Computed values

- Zn2Ti3O8 (zinc titanium oxide) in P4_332, Ti-site Nb: DD-RSH-CAM (remark: further charges may be stable) (+1/0) donor level above the valence band 4.69 eV, donor ionization energy (+1/0) 1.12 eV
- 2H-MoS2, complex of S-site C and Mo-site Re: r²SCAN (+1/0) donor level above the valence band -0.07 eV, acceptor ionization energy (0/-1) 0.61 eV
- thoreaulite (SnTa2O6), Ta-site Ni: r²SCAN with HSE06 band edges (-2/-3) triple acceptor level above the valence band 0.42 eV, (-2/-3) triple acceptor level below the conduction band 2.62 eV
- Ca3AsN in Pnma, As vacancy: r²SCAN with HSE06 band edges (remark: further charges may be stable) (+2/+1) double donor level above the valence band 0.49 eV, (+2/+1) double donor level below the conduction band 1.21 eV, (+1/0) donor level above the valence band 1.69 eV, donor ionization energy (+1/0) 0.01 eV
- In2MoO6 (indium molybdenum oxide) in P4_2/mnm, In-site vanadium: DD-RSH-CAM (remark: further charges may be stable) (+2/+1) double donor level above the valence band 2.65 eV
- MgCN2 in P6_3/mmc, N-site O: DD-RSH-CAM (+1/0) donor level above the valence band 4.14 eV, donor ionization energy (+1/0) 2.47 eV, acceptor ionization energy (0/-1) 4.43 eV, (0/-1) acceptor level below the conduction band 2.18 eV
- sphalerite (ZnS), Zn-site Ag: r²SCAN (+1/0) donor level above the valence band -0.01 eV, acceptor ionization energy (0/-1) 0.40 eV; vs lab value: ZnS (phase not stated): defect level above the valence band 720 meV (for Ag, acceptor)
- Sr2Bi2O2S3 in C2/m, O vacancy: DD-RSH-CAM (+2/0) transition level above the valence band 1.17 eV, (+2/0) transition level below the conduction band 1.10 eV
- Lu5GaS9 (lutetium gallium sulfide) in P-1, Ga-site Mn: HSE (+1/0) donor level above the valence band 0.09 eV, donor ionization energy (+1/0) 2.67 eV, acceptor ionization energy (0/-1) 0.81 eV, (0/-1) acceptor level below the conduction band 1.95 eV
- amorphous Zr33.33O66.67, O-site N, averaged over sites: r²SCAN (remark: the same calculation in HSE06 failed its lab check; a learned potential made the glass) (+1/0) donor level above the valence band 1.68 eV, acceptor ionization energy (0/-1) 1.23 eV, (+1/-1) transition level above the valence band 1.45 eV
- hexagonal BN, complex of B-site Mg and B-site Mg: PBE0 (remark: the host may rearrange around Mg_B–Mg_B(+1); Mg_B–Mg_B can rearrange into a lower defect) (+1/0) donor level above the valence band 1.42 eV
- ZnBeTe2 (zinc beryllium telluride) in Pmn2_1, Te-site N, 2a site at (0, 0.39, 0.27): r²SCAN+rVV10 with HSE06 band edges acceptor ionization energy (0/-1) 0.06 eV, (0/-1) acceptor level below the conduction band 2.56 eV
- Li3AlN2 (lithium aluminum nitride) in Ia-3, Li on the Al site: DD-RSH-CAM (+4/+3) transition level above the valence band 0.32 eV, (+4/+3) transition level below the conduction band 4.84 eV, acceptor ionization energy (0/-1) 1.55 eV, (0/-1) acceptor level below the conduction band 3.61 eV, (-1/-2) double acceptor level above the valence band 2.20 eV, (-1/-2) double acceptor level below the conduction band 2.96 eV
- diamond cubic Si in Fd-3m, complex of C in an interstitial position and H in an interstitial position: HSE (+1/0) donor level above the valence band 0.58 eV, donor ionization energy (+1/0) 0.56 eV, acceptor ionization energy (0/-1) 1.06 eV, (0/-1) acceptor level below the conduction band 0.09 eV
- chalcopyrite CuInS2 in I-42d, vacancy on the Cu sublattice: HSE acceptor ionization energy (0/-1) 0.07 eV, (0/-1) acceptor level below the conduction band 1.13 eV
- zinc-blende GaAs in F-43m, As on Ga's site next to N on As's site: HSE (remark: at or just beyond a band edge in HSE06) (+1/0) donor level above the valence band -0.09 eV, donor ionization energy (+1/0) 1.44 eV